DFT results

Calculations on Sr6UO8 [Fm-3m] (at 300 K) with r2SCAN+U yield a frequency below which heat is carried (50%) of 46 cm-1 and a frequency below which heat is carried (90%) of 129 cm-1. Calculations on Ca3Ga4O9 [No. 35] (at 600 K) with r2SCAN yield a frequency below which heat is carried (50%) of 53 cm-1 and a frequency below which heat is carried (90%) of 207 cm-1. With r2SCAN, we obtain for alpha-magnesium nitride (at 600 K) a frequency below which heat is carried (50%) of 89 cm-1 and a frequency below which heat is carried (90%) of 215 cm-1. Calculations on nickel(III) phosphate [No. 62] (at 600 K) with r2SCAN+U yield a frequency below which heat is carried (50%) of 71 cm-1 and a frequency below which heat is carried (90%) of 188 cm-1. With r2SCAN, we obtain for PdIn6Ga2O8 [No. 225] (at 600 K) a frequency below which heat is carried (50%) of 54 cm-1 and a frequency below which heat is carried (90%) of 131 cm-1. Calculations on Sr2MgP2 [No. 36] (at 600 K) with r2SCAN+rVV10 yield a frequency below which heat is carried (50%) of 49 cm-1 and a frequency below which heat is carried (90%) of 136 cm-1. Calculations on Bi2O2(SO4) [No. 15] (at 300 K) with r2SCAN yield a frequency below which heat is carried (50%) of 56 cm-1 and a frequency below which heat is carried (90%) of 406 cm-1. Calculations on Ho3ScO6 [No. 148] (at 600 K) with r2SCAN yield a frequency below which heat is carried (50%) of 55 cm-1 and a frequency below which heat is carried (90%) of 110 cm-1. With r2SCAN+rVV10, we obtain for RbSc5Te8 [C2/m] (at 300 K) a frequency below which heat is carried (50%) of 41 cm-1 and a frequency below which heat is carried (90%) of 166 cm-1. With r2SCAN, we obtain for copper selenate [No. 11] (at 600 K) a frequency below which heat is carried (50%) of 65 cm-1 and a frequency below which heat is carried (90%) of 272 cm-1. Calculations on MgCdSi2P4 [No. 82] (at 600 K) with r2SCAN yield a frequency below which heat is carried (50%) of 43 cm-1 and a frequency below which heat is carried (90%) of 165 cm-1. With r2SCAN, we obtain for BaSrHfZrO6 [P21] (at 300 K) a frequency below which heat is carried (50%) of 121 cm-1 and a frequency below which heat is carried (90%) of 345 cm-1. Calculations on rutile-type nickel fluoride (at 300 K) with r2SCAN+U yield a frequency below which heat is carried (50%) of 106 cm-1 and a frequency below which heat is carried (90%) of 219 cm-1. With r2SCAN, we obtain for HfZr2Ni4Bi2Sb2 [No. 121] (at 600 K) a frequency below which heat is carried (50%) of 43 cm-1 and a frequency below which heat is carried (90%) of 117 cm-1. With r2SCAN, we obtain for BaP10 [No. 36] (at 600 K) a frequency below which heat is carried (50%) of 87 cm-1 and a frequency below which heat is carried (90%) of 207 cm-1. With r2SCAN, we obtain for Na2BaMg(PO4)2 [No. 147] (at 300 K) a frequency below which heat is carried (50%) of 65 cm-1 and a frequency below which heat is carried (90%) of 237 cm-1.